Ga$_{5}$RhLa in P4/mmm, #123 was studied in PBEsol+DMFT, where its electronic heat capacity coefficient γ equals 4.935 mJ/(mol K²).
CuCoRhTi in F-43m, #216 was studied in PBEsol+DMFT, where its electronic heat capacity coefficient γ equals 13.404 mJ/(mol K²).